r²SCAN+rVV10 predicts that BaNaC8 (space group Pmmm) has a cell volume (Z = 1) of 114.4 Å³ and a volume per atom of 11.44 Å³. r²SCAN predicts that Pd5SbP (space group P4/mmm) has a cell volume (Z = 1) of 110.5 Å³. DFT-LDA gives CSi2 (space group P-3m1) a cell volume (Z = 2) of 86.89 Å³ and a volume per atom of 14.48 Å³. rVV10 predicts that ZnTe (space group P4/nmm) has a cell volume (Z = 2) of 112.8 Å³. EAM (force field) gives Mo2WTa (space group Cmmm) a cell volume of 129.8 Å³ and a number of formula units Z of 2. r²SCAN gives RuCuAl2 (space group R3m) a cell volume (hexagonal axes, Z = 3) of 165.2 Å³. MACE-MPA-0 (machine-learned potential) predicts that Sb2GeTe4 (space group C2/m) has a cell volume (14 atoms) of 459.5 Å³. BLYP predicts that Ti2PtAl3 (space group P63/mmc) (remark: doubtful) has a cell volume (12 atoms) of 195.7 Å³. HSE predicts that InZnGeN3 (space group Cc) has a cell volume (24 atoms) of 303.4 Å³ and a volume per atom of 12.64 Å³. B3LYP+SOC predicts that ZnBeSeTe (space group R3m) has a cell volume (hexagonal axes) of 574.0 Å³ and a number of atoms in the cell of 24. r²SCAN gives PdV3Sb4 (space group Cmcm) a cell volume (Z = 4) of 667.2 Å³. r²SCAN+rVV10 predicts that AcRbSeS (space group R3m) has a cell volume (hexagonal axes) of 413.6 Å³, a number of formula units Z of 3 and a volume per atom of 34.47 Å³. HSE predicts that Ba2SrIr2O9 (space group P63/mmc) has a cell volume (28 atoms) of 398.4 Å³ and a volume per atom of 14.23 Å³. r²SCAN+rVV10 predicts that Al2Cu3CoHf2 (space group P3m1) has a cell volume of 116.9 Å³ and a number of atoms in the cell of 8. r²SCAN gives InAu5Ge (space group P4/mmm) a cell volume of 131.7 Å³ and a number of formula units Z of 1. r²SCAN+rVV10 predicts that TaHfSi2 (space group P4/mmm) has a cell volume of 71.07 Å³ and a number of formula units Z of 1. GGA-PBE gives Dy3Ni4As4 (space group Pmmm) a cell volume of 190.1 Å³ and a number of formula units Z of 1. r²SCAN+rVV10 predicts that BiCmBr6 (space group R-3) has a cell volume (hexagonal axes) of 883.2 Å³, a number of atoms in the cell of 24 and a volume per atom of 36.80 Å³. r²SCAN+U+rVV10 gives Cr2PbRb3Br9 (space group Cm) a cell volume of 974.1 Å³, a number of atoms in the cell of 30 and a volume per atom of 32.47 Å³. r²SCAN+rVV10 predicts that BaSe3S4 (space group P3) has a cell volume (Z = 3) of 666.2 Å³ and a volume per atom of 27.76 Å³. r²SCAN predicts that CoSrN (space group Cmcm) has a cell volume (Z = 12) of 639.4 Å³. PET-OMat-S (machine-learned potential) gives ZnCs2Cl4 (space group I4/mmm) a cell volume of 456.7 Å³ and a number of formula units Z of 2. r²SCAN gives TaRu (space group P4/mmm) a cell volume of 31.47 Å³ and a number of atoms in the cell of 2. r²SCAN predicts that Cu2SiO4 (space group I41/amd) has a cell volume (28 atoms) of 294.8 Å³ and a volume per atom of 10.53 Å³.